BaF₂ (barium fluoride) (space group #157) by DFT (PBE) -> density 5.02 g/cm³, energy above competing phases 100 meV/atom, cohesive energy 5.19 eV/atom [measured: BaF2 (Fm-3m): cohesive energy 367.4 kcal/mol; BaF2 (fluorite, Fm-3m): density 4.83 g/cm³]
LiTaN2 (space group R-3m) by r2SCAN+rVV10 -> density 8.70 g/cm³, energy above competing phases 49 meV/atom, cohesive energy 6.16 eV/atom
SmPd2P2 (space group I4/mmm) by r2SCAN meta-GGA -> density 8.39 g/cm³, energy above competing phases 28 meV/atom, states at Fermi level 0.25 per eV per atom
BeCo₂Ni₂Pt (space group #123) by r2SCAN meta-GGA -> density 11.07 g/cm³, energy above competing phases 125 meV/atom, cohesive energy 4.85 eV/atom, states at Fermi level 0.54 per eV per atom
Cs₂Cu₃F₁₂Li (space group #166) by r2SCAN meta-GGA -> density 4.43 g/cm³, energy above competing phases -30 meV/atom, cohesive energy 3.62 eV/atom
MoN₃Rb₃ (space group #63) by r2SCAN meta-GGA -> density 3.60 g/cm³, cohesive energy 3.22 eV/atom
B₂Nb₃Ni₃P (space group #189) by r2SCAN meta-GGA -> density 8.03 g/cm³, energy above competing phases 61 meV/atom, cohesive energy 6.11 eV/atom, states at Fermi level 0.48 per eV per atom
BaFPZn (space group #129) by r2SCAN meta-GGA -> density 5.15 g/cm³, energy above competing phases -14 meV/atom, cohesive energy 4.05 eV/atom
MgO₄Te (space group #109) by r2SCAN meta-GGA -> density 5.41 g/cm³, energy above competing phases 47 meV/atom, cohesive energy 4.28 eV/atom
CuDy₂Ge₄O₁₂ (space group #2) by r2SCAN meta-GGA -> density 5.78 g/cm³, energy above competing phases 24 meV/atom
tetragonal potassium azide (space group #140) by r2SCAN meta-GGA -> density 2.07 g/cm³, energy above competing phases -41 meV/atom, cohesive energy 4.00 eV/atom [measured: density 2.038 g/cm³]
Bi₄Rh₆Sr (space group #187) by r2SCAN meta-GGA -> density 11.65 g/cm³, energy above competing phases 62 meV/atom, cohesive energy 4.19 eV/atom, states at Fermi level 0.51 per eV per atom
B₂ClLaO₄ (space group #2) by DFT (PBE) -> density 3.88 g/cm³, energy above competing phases -5 meV/atom, cohesive energy 6.55 eV/atom
GeO₂U₂ (space group #164) by r2SCAN meta-GGA -> density 10.48 g/cm³, cohesive energy 6.43 eV/atom, states at Fermi level 0.91 per eV per atom
NiZn2Ga2 (space group Pn-3m) by r2SCAN meta-GGA -> density 6.64 g/cm³, energy above competing phases 140 meV/atom, cohesive energy 2.73 eV/atom, states at Fermi level 0.58 per eV per atom
Li5AlB4 (space group R-3m) by r2SCAN meta-GGA -> density 1.31 g/cm³, energy above competing phases 101 meV/atom, cohesive energy 3.75 eV/atom, states at Fermi level 0.27 per eV per atom